Computed values

Compound  Symmetry  Functional  Result
Ba₅BiSbO₂  P4/mmm  r2SCAN+rVV10 shifted to the HSE06 gap  computed onset above band gap 0.23 eV; onset of direct absorption at 10 per μm 1.92 eV; direct absorption at 589 nm 12 per μm; efficiency of an ideal solar cell 0.5 μm thick by direct absorption 22.9 %
F-43m CdS(110) on P-4m2 AlInAs2(100) [zincblende (110)]  -  r2SCAN+rVV10 with HSE06 band edges  valence offset (film less substrate) -1.37 eV; conduction offset (film less substrate) -0.654 eV